RbPtO6I in No. 149, in the KPtO6I lattice / DFT-HSE06 / calculated smallest direct gap 3.702 eV